Simulation summary

Compound & Space group & Functional & Result \\
\hline
EuB2Se4 & #97 & r²SCAN & size of the B NMR quadrupolar coupling C_Q 0.150 MHz; B NQR frequency ν_NQR (highest line) 0.078 MHz; main component V_zz of the EFG tensor at Se -25.5 ×10²¹ V/m²; electric field gradient asymmetry η at the selenium nucleus 0.69 \\
strontium gold antimonide SrAu2Sb & #63 & r²SCAN & size of the Sb NMR quadrupolar coupling C_Q 133 MHz; Sb NQR frequency ν_NQR (highest line) 35.4 MHz \\
niobium palladium arsenide NbPd5As & #123 & r²SCAN & size of the As NMR quadrupolar coupling C_Q 48.5 MHz; As NQR frequency ν_NQR (highest line) 24.2 MHz \\
La2Co2Zn2C & C2/m & r²SCAN & size of the Co NMR quadrupolar coupling C_Q 19.5 MHz; Co NQR frequency ν_NQR (highest line) 4.01 MHz; main component V_zz of the EFG tensor at Zn 4.39 ×10²¹ V/m²; electric field gradient asymmetry η at the zinc nucleus 0.72; size of the Zn NMR quadrupolar coupling C_Q 12.9 MHz; Zn NQR frequency ν_NQR (highest line) 3.58 MHz \\